Rh6WMg (P4/mmm) was studied in r²SCAN, where its magnesium electric field gradient (V_zz) equals 0.20 ×10²¹ V/m², its (V_xx − V_yy)/V_zz at the Mg site equals 0.00, its abs(C_Q) for Mg equals 0.942 MHz, its max. NQR freq. (Mg) equals 0.283 MHz, its tungsten electric field gradient (V_zz) equals -5.37 ×10²¹ V/m² and its (V_xx − V_yy)/V_zz at the W site equals 0.00.
Y3RhCu2 (P4/mmm) was studied in r²SCAN, where its rhodium electric field gradient (V_zz) equals -1.41 ×10²¹ V/m², its (V_xx − V_yy)/V_zz at the Rh site equals 0.00, its copper electric field gradient (V_zz) equals 0.41 ×10²¹ V/m², its (V_xx − V_yy)/V_zz at the Cu site equals 0.00, its abs(C_Q) for Cu equals 2.19 MHz and its max. NQR freq. (Cu) equals 1.09 MHz.
Within r²SCAN+rVV10, C18H12F3NO3 (P-1) is found to have a nitrogen electric field gradient (V_zz) of -6.91 ×10²¹ V/m², a (V_xx − V_yy)/V_zz at the N site of 0.18, an abs(C_Q) for N of 3.42 MHz and a max. NQR freq. (N) of 2.72 MHz.
Mn3Zn2O8 (P63mc) was studied in r²SCAN+U, where its manganese electric field gradient (V_zz) equals 5.44 ×10²¹ V/m², its (V_xx − V_yy)/V_zz at the Mn site equals 0.10, its abs(C_Q) for Mn equals 43.4 MHz and its max. NQR freq. (Mn) equals 13.0 MHz.
FeCaP2O7 (P21/c) was studied in r²SCAN+U, where its calcium electric field gradient (V_zz) equals 4.03 ×10²¹ V/m², its (V_xx − V_yy)/V_zz at the Ca site equals 0.21, its abs(C_Q) for Ca equals 3.97 MHz, its max. NQR freq. (Ca) equals 0.848 MHz, its iron electric field gradient (V_zz) equals 17.6 ×10²¹ V/m² and its (V_xx − V_yy)/V_zz at the Fe site equals 0.16.
Na2Mn2(C2O4)(SO3)2·2H2O (C2/c) was studied in r²SCAN+U+rVV10, where its sodium electric field gradient (V_zz) equals -0.99 ×10²¹ V/m², its (V_xx − V_yy)/V_zz at the Na site equals 0.82, its abs(C_Q) for Na equals 2.49 MHz, its max. NQR freq. (Na) equals 1.38 MHz, its manganese electric field gradient (V_zz) equals 2.17 ×10²¹ V/m² and its (V_xx − V_yy)/V_zz at the Mn site equals 0.36.
Within r²SCAN, InYTeO6 (P-31c) is found to have an yttrium electric field gradient (V_zz) of -0.39 ×10²¹ V/m², a (V_xx − V_yy)/V_zz at the Y site of 0.00, an indium electric field gradient (V_zz) of 7.24 ×10²¹ V/m², a (V_xx − V_yy)/V_zz at the In site of 0.00, an abs(C_Q) for In of 135 MHz and a max. NQR freq. (In) of 22.5 MHz.
Within r²SCAN+rVV10, Y4TeS2 (R-3m) is found to have a tellurium electric field gradient (V_zz) of 9.76 ×10²¹ V/m², a (V_xx − V_yy)/V_zz at the Te site of 0.00, a sulfur electric field gradient (V_zz) of -0.68 ×10²¹ V/m², a (V_xx − V_yy)/V_zz at the S site of 0.00, an abs(C_Q) for S of 1.14 MHz and a max. NQR freq. (S) of 0.569 MHz.
Within r²SCAN, Mg2ZnIn (I4/mmm) is found to have a magnesium electric field gradient (V_zz) of 0.14 ×10²¹ V/m², a (V_xx − V_yy)/V_zz at the Mg site of 0.00, an abs(C_Q) for Mg of 0.654 MHz, a max. NQR freq. (Mg) of 0.196 MHz, a zinc electric field gradient (V_zz) of -0.68 ×10²¹ V/m² and a (V_xx − V_yy)/V_zz at the Zn site of 0.00.
Within r²SCAN, Ag4Au4In (I4/mmm) is found to have a silver electric field gradient (V_zz) of 2.81 ×10²¹ V/m², a (V_xx − V_yy)/V_zz at the Ag site of 0.32, an indium electric field gradient (V_zz) of -1.23 ×10²¹ V/m², a (V_xx − V_yy)/V_zz at the In site of 0.00, an abs(C_Q) for In of 22.9 MHz and a max. NQR freq. (In) of 3.81 MHz.
NiCu5Zn2 (Pbam) was studied in r²SCAN, where its nickel electric field gradient (V_zz) equals -2.04 ×10²¹ V/m², its (V_xx − V_yy)/V_zz at the Ni site equals 0.23, its abs(C_Q) for Ni equals 7.98 MHz, its max. NQR freq. (Ni) equals 4.03 MHz, its zinc electric field gradient (V_zz) equals 0.82 ×10²¹ V/m² and its (V_xx − V_yy)/V_zz at the Zn site equals 0.48.
IrAgCaF6 (P-31c) was studied in r²SCAN, where its silver electric field gradient (V_zz) equals 1.81 ×10²¹ V/m², its (V_xx − V_yy)/V_zz at the Ag site equals 0.00, its calcium electric field gradient (V_zz) equals 3.22 ×10²¹ V/m², its (V_xx − V_yy)/V_zz at the Ca site equals 0.00, its abs(C_Q) for Ca equals 3.18 MHz and its max. NQR freq. (Ca) equals 0.681 MHz.
Within r²SCAN, La4BaSi3O13 (P63) is found to have a barium electric field gradient (V_zz) of -7.89 ×10²¹ V/m², a (V_xx − V_yy)/V_zz at the Ba site of 0.00, an abs(C_Q) for Ba of 45.0 MHz, a max. NQR freq. (Ba) of 22.5 MHz, a silicon electric field gradient (V_zz) of 0.80 ×10²¹ V/m² and a (V_xx − V_yy)/V_zz at the Si site of 0.77.
Bi2Au (Pa-3) was studied in r²SCAN+rVV10, where its bismuth electric field gradient (V_zz) equals -9.11 ×10²¹ V/m², its (V_xx − V_yy)/V_zz at the Bi site equals 0.00, its abs(C_Q) for Bi equals 92.9 MHz and its max. NQR freq. (Bi) equals 15.5 MHz.
Within r²SCAN+rVV10, IrTi2Te6 (C2/m) is found to have a titanium electric field gradient (V_zz) of -4.26 ×10²¹ V/m², a (V_xx − V_yy)/V_zz at the Ti site of 0.28, an abs(C_Q) for Ti of 25.4 MHz and a max. NQR freq. (Ti) of 5.41 MHz.
Y2InAl2 (Cmmm) was studied in r²SCAN, where its yttrium electric field gradient (V_zz) equals -3.47 ×10²¹ V/m², its (V_xx − V_yy)/V_zz at the Y site equals 0.11, its indium electric field gradient (V_zz) equals -11.4 ×10²¹ V/m², its (V_xx − V_yy)/V_zz at the In site equals 0.58, its abs(C_Q) for In equals 213 MHz and its max. NQR freq. (In) equals 34.4 MHz.
Ca6Si5N2 (Pmmn) was studied in r²SCAN, where its nitrogen electric field gradient (V_zz) equals 1.52 ×10²¹ V/m², its (V_xx − V_yy)/V_zz at the N site equals 0.88, its abs(C_Q) for N equals 0.753 MHz and its max. NQR freq. (N) equals 0.730 MHz.
Ga2In2Ba3 (C2/m) was studied in r²SCAN, where its indium electric field gradient (V_zz) equals -11.6 ×10²¹ V/m², its (V_xx − V_yy)/V_zz at the In site equals 1, its abs(C_Q) for In equals 217 MHz, its max. NQR freq. (In) equals 33.1 MHz, its gallium electric field gradient (V_zz) equals 3.61 ×10²¹ V/m² and its (V_xx − V_yy)/V_zz at the Ga site equals 0.47.
Within r²SCAN, CuNa2F6 (P21/c) is found to have a sodium electric field gradient (V_zz) of -0.32 ×10²¹ V/m², a (V_xx − V_yy)/V_zz at the Na site of 0.67, an abs(C_Q) for Na of 0.809 MHz, a max. NQR freq. (Na) of 0.434 MHz, a copper electric field gradient (V_zz) of -12.4 ×10²¹ V/m² and a (V_xx − V_yy)/V_zz at the Cu site of 0.64.
SnAg2BaAs (I4mm) was studied in r²SCAN+rVV10, where its tin electric field gradient (V_zz) equals 11.8 ×10²¹ V/m², its (V_xx − V_yy)/V_zz at the Sn site equals 0.00, its arsenic electric field gradient (V_zz) equals 13.6 ×10²¹ V/m², its (V_xx − V_yy)/V_zz at the As site equals 0.00, its abs(C_Q) for As equals 102 MHz and its max. NQR freq. (As) equals 51.0 MHz.
C10H10Cl6N2Os (Ibam) was studied in r²SCAN+rVV10, where its nitrogen electric field gradient (V_zz) equals 1.49 ×10²¹ V/m², its abs(C_Q) for N equals 0.737 MHz and its max. NQR freq. (N) equals 0.610 MHz.
C18H30CoN8O10 (P-1) was studied in r²SCAN+rVV10, where its cobalt electric field gradient (V_zz) equals 11.5 ×10²¹ V/m², its (V_xx − V_yy)/V_zz at the Co site equals 0.89, its abs(C_Q) for Co equals 117 MHz and its max. NQR freq. (Co) equals 22.9 MHz.
Within r²SCAN, AlIr2La2 (C2/c) is found to have a lanthanum electric field gradient (V_zz) of 13.9 ×10²¹ V/m², a (V_xx − V_yy)/V_zz at the La site of 0.97, an abs(C_Q) for La of 69.1 MHz, a max. NQR freq. (La) of 13.3 MHz, an aluminum electric field gradient (V_zz) of -2.12 ×10²¹ V/m² and a (V_xx − V_yy)/V_zz at the Al site of 0.45.
Within r²SCAN, NbPd12Sn3 (P4/mmm) is found to have a niobium electric field gradient (V_zz) of 1.53 ×10²¹ V/m², a (V_xx − V_yy)/V_zz at the Nb site of 0.00, an abs(C_Q) for Nb of 11.9 MHz and a max. NQR freq. (Nb) of 1.98 MHz.
Within r²SCAN, Sn3La6N2 (I4/mmm) is found to have a nitrogen electric field gradient (V_zz) of -0.56 ×10²¹ V/m², a (V_xx − V_yy)/V_zz at the N site of 0.00, an abs(C_Q) for N of 0.278 MHz and a max. NQR freq. (N) of 0.209 MHz.
Within r²SCAN, ZnAgF4 (P21/c) is found to have a silver electric field gradient (V_zz) of -15.5 ×10²¹ V/m², a (V_xx − V_yy)/V_zz at the Ag site of 0.81, a zinc electric field gradient (V_zz) of -1.99 ×10²¹ V/m², a (V_xx − V_yy)/V_zz at the Zn site of 0.24, an abs(C_Q) for Zn of 5.86 MHz and a max. NQR freq. (Zn) of 1.74 MHz.
Within r²SCAN+rVV10, Ag2ZnBr2Cl2 (Pmn21) is found to have a silver electric field gradient (V_zz) of -5.39 ×10²¹ V/m², a (V_xx − V_yy)/V_zz at the Ag site of 0.61, a zinc electric field gradient (V_zz) of -1.70 ×10²¹ V/m², a (V_xx − V_yy)/V_zz at the Zn site of 0.29, an abs(C_Q) for Zn of 5.01 MHz and a max. NQR freq. (Zn) of 1.48 MHz.
Tl2Mn3Br8 (C2/m) was studied in r²SCAN+U+rVV10, where its thallium electric field gradient (V_zz) equals -9.10 ×10²¹ V/m² and its (V_xx − V_yy)/V_zz at the Tl site equals 0.07.
CuPt2Ni2 (Immm) was studied in r²SCAN, where its nickel electric field gradient (V_zz) equals 1.42 ×10²¹ V/m², its abs(C_Q) for Ni equals 5.57 MHz, its max. NQR freq. (Ni) equals 2.88 MHz, its copper electric field gradient (V_zz) equals -3.09 ×10²¹ V/m² and its (V_xx − V_yy)/V_zz at the Cu site equals 0.18.
Within r²SCAN+rVV10, C6H7Br4NTi (P21/c) is found to have a nitrogen electric field gradient (V_zz) of -4.69 ×10²¹ V/m², a (V_xx − V_yy)/V_zz at the N site of 0.18, an abs(C_Q) for N of 2.32 MHz, a max. NQR freq. (N) of 1.84 MHz, a titanium electric field gradient (V_zz) of 4.68 ×10²¹ V/m² and a (V_xx − V_yy)/V_zz at the Ti site of 0.32.
GaNi8Hf3 (R3m) was studied in r²SCAN, where its gallium electric field gradient (V_zz) equals -0.20 ×10²¹ V/m², its (V_xx − V_yy)/V_zz at the Ga site equals 0.00, its abs(C_Q) for Ga equals 0.815 MHz and its max. NQR freq. (Ga) equals 0.407 MHz.
CaIn2Te4 (I4/m) was studied in r²SCAN+rVV10, where its calcium electric field gradient (V_zz) equals 6.70 ×10²¹ V/m², its (V_xx − V_yy)/V_zz at the Ca site equals 0.00, its abs(C_Q) for Ca equals 6.61 MHz, its max. NQR freq. (Ca) equals 1.42 MHz, its indium electric field gradient (V_zz) equals -2.11 ×10²¹ V/m² and its (V_xx − V_yy)/V_zz at the In site equals 0.00.